{"formula": "Ti4Nb3In", "sg": "P4/mmm", "xc": "DFT (r2SCAN)", "n(Ti 3d) per atom summed over filled states": 2.8, "centre of gravity of the occupied Ti 3d states with respect to the Fermi energy [eV]": -1.22, "n(Nb 4d) per atom summed over filled states": 4.5, "centre of gravity of the occupied Nb 4d states with respect to the Fermi energy [eV]": -1.47, "n(In 5s) per atom summed over filled states": 1.1, "centre of gravity of the occupied In 5s states with respect to the Fermi energy [eV]": -6.37}
{"formula": "WNi3Cu2", "sg": "Pmmn", "xc": "DFT (r2SCAN)", "magnetic moment per atom [μB per atom]": 0.00}
{"formula": "1T-VSe2", "case": "(0001) plane strained biaxially by -0.8%", "xc": "PBEsol+DMFT", "maximum dynamically screened moment of a d shell in the paramagnetic state [μ_B]": 0.594, "highest instantaneous on-site magnetic moment of the d electrons [μ_B]": 1.920, "quasiparticle mass enhancement": 1.578}
{"formula": "LaZrSbO6", "sg": "P312", "xc": "DFT-LDA", "theoretical band gap Eg [eV]": 3.16}
{"formula": "MnTiTeO6", "sg": "P-31c", "xc": "r2SCAN+U", "isochoric specific heat capacity (298 K) [J g⁻¹ K⁻¹]": 0.504}
{"formula": "γ-InSe", "sg": "R3m", "case": "iridium-on-indium substitution (site 2 of 2), 1 out of 14", "xc": "TASK", "cell spin magnetic moment [μ_B]": 2, "largest single-site spin moment (m_max) [μ_B]": 1.197}
{"formula": "Zr2Ir3Al9", "sg": "Cmcm", "xc": "DFT (r2SCAN)", "bulk modulus B [GPa]": 160}
{"formula": "film of LaMg3(100) on monoclinic BiVO4(010)", "xc": "r2SCAN+rVV10", "remark": "this method failed a lab check: work of separation", "work of separation (WoS) [J/m²]": 2.92}